First-principles data

| Crystal | Symmetry | Method | Result |
|---|---|---|---|
| YZn₅ | P6/mmm, hexagonal | r2SCAN | mean Bader charge (Y) 1.66 e; mean Bader charge (Zn) -0.33 e |
| ScMg₂Pd₂Zn₂ | C2/m, monoclinic | r2SCAN | mean Bader charge (Sc) 1.59 e; mean Bader charge (Mg) 1.55 e; mean Bader charge (Pd) -1.70 e; mean Bader charge (Zn) -0.64 e |
| MoGaAl | P1̄, triclinic | r2SCAN | mean Bader charge (Mo) -0.87 e; mean Bader charge (Ga) -0.28 e; mean Bader charge (Al) 1.15 e |
| BaPaNbO₆ | P3̄1c, trigonal | r2SCAN | mean Bader charge (Ba) 1.70 e; mean Bader charge (Pa) 2.93 e; mean Bader charge (Nb) 2.83 e; mean Bader charge (O) -1.24 e |
| GdCd₂ | P6/mmm, hexagonal | r2SCAN | mean Bader charge (Gd) 1.31 e; mean Bader charge (Cd) -0.65 e |
| Pr₄As₃ | I4̄3d, cubic | r2SCAN+rVV10 | mean Bader charge (Pr) 1.36 e; mean Bader charge (As) -1.81 e |
| Ti₆NbPd₅ | Immm, orthorhombic | r2SCAN | mean Bader charge (Ti) 1.31 e; mean Bader charge (Nb) -0.54 e; mean Bader charge (Pd) -1.46 e |
| Mg₂Sn₃ | Imma, orthorhombic | r2SCAN | mean Bader charge (Mg) 1.52 e; mean Bader charge (Sn) -1.02 e |
| lithium niobate-type magnesium titanate | - | r2SCAN | mean Bader charge (Mg) 1.76 e; mean Bader charge (Ti) 2.32 e; mean Bader charge (O) -1.36 e |
| AgAlSiO₄ | R3c, rhombohedral | r2SCAN | mean Bader charge (Ag) 0.68 e; mean Bader charge (Al) 2.59 e; mean Bader charge (Si) 3.34 e; mean Bader charge (O) -1.65 e |
| gallium antimonide (GaSb) | R3̄m, rhombohedral | r2SCAN+rVV10 | mean Bader charge (Ga) 0.26 e; mean Bader charge (Sb) -0.26 e |
| Pt₆Cu₂B | Fm3̄m, cubic | r2SCAN | mean Bader charge (Pt) -0.26 e; mean Bader charge (Cu) 0.49 e; mean Bader charge (B) 0.58 e |
| SrAg2AuIn | Imm2 | r2SCAN | mean Bader charge (Sr) 1.44 e; mean Bader charge (Ag) -0.37 e; mean Bader charge (Au) -1.02 e; mean Bader charge (In) 0.32 e |
| RbGaGeS₄ | P2₁, monoclinic | r2SCAN+rVV10 | mean Bader charge (Rb) 0.85 e; mean Bader charge (Ga) 1.31 e; mean Bader charge (Ge) 1.44 e; mean Bader charge (S) -0.90 e |
| BaTm₂Te₄ | Pnma, orthorhombic | r2SCAN+rVV10 | mean Bader charge (Ba) 1.41 e; mean Bader charge (Tm) 1.81 e; mean Bader charge (Te) -1.26 e |
| C₁₀H₁₆N₂O₈ | P1̄, triclinic | r2SCAN+rVV10 | mean Bader charge (C) 0.73 e; mean Bader charge (H) 0.32 e; mean Bader charge (O) -1.25 e; mean Bader charge (N) -1.16 e |
| RbCeZn₂Br₈ | R3̄, rhombohedral | r2SCAN+U | mean Bader charge (Rb) 0.90 e; mean Bader charge (Ce) 2.02 e; mean Bader charge (Zn) 1.03 e; mean Bader charge (Br) -0.62 e |
| Lu₄Rh₇Ge₆ | Im3̄m, cubic | r2SCAN | mean Bader charge (Lu) 1.73 e; mean Bader charge (Rh) -0.78 e; mean Bader charge (Ge) -0.25 e |
| Rb2KAlP2 | Ibam | r2SCAN+rVV10 | mean Bader charge (Rb) 0.73 e; mean Bader charge (K) 0.72 e; mean Bader charge (Al) 2.06 e; mean Bader charge (P) -2.13 e |
| Cs₃ThI₇ | Cm, monoclinic | r2SCAN+rVV10 | mean Bader charge (Cs) 0.83 e; mean Bader charge (Th) 2.27 e; mean Bader charge (I) -0.68 e |
| Cu₂Zn₆Al | C2/m, monoclinic | r2SCAN | mean Bader charge (Cu) -0.47 e; mean Bader charge (Zn) -0.02 e; mean Bader charge (Al) 1.04 e |
| EuCd₁₁ | I4₁/amd, tetragonal | r2SCAN | mean Bader charge (Eu) 1.31 e; mean Bader charge (Cd) -0.12 e |
| SrMnF₆ | R3̄m, rhombohedral | r2SCAN+U | mean Bader charge (Sr) 1.79 e; mean Bader charge (Mn) 2.27 e; mean Bader charge (F) -0.68 e |
| NaTl | Cmcm | r2SCAN | mean Bader charge (Na) 0.77 e; mean Bader charge (Tl) -0.77 e |